CGe (space group R-3m), uniaxial strain ε = +1.2% along [0001] by GFN1-xTB (tight binding) => effective mass of electrons 0.14 m0